{"formula": "B₅N₄P", "sg": "I-4m2", "xc": "GFN1-xTB (tight binding)", "unit cell volume (20 atoms) [Å³]": 139.9}
{"formula": "Sc₃Zr₃MnBi₂", "sg": "P-62m", "xc": "MACE-MPA-0 (machine-learned potential)", "unit cell volume (Z = 1) [Å³]": 207.8}
{"formula": "Mn₂FeAl", "sg": "P4mm", "xc": "DFT (r2SCAN)", "unit cell volume (Z = 1) [Å³]": 53.64, "volume per atom [Å³]": 13.41}
{"formula": "Mg₃NCl₃", "sg": "Pm-3m", "xc": "r2SCAN+rVV10", "unit cell volume [Å³]": 115.3, "number of atoms in the cell": 7}